compound  symmetry  functional  result
Cs2ReI5Br  I4mm  r2SCAN+rVV10  distance to the next valence band of its spin 0.02 eV
EuAl2Se4  Cccm  r2SCAN+rVV10  distance to the next valence band of its spin 0.00 eV; distance to the valence top of the other spin 2.25 eV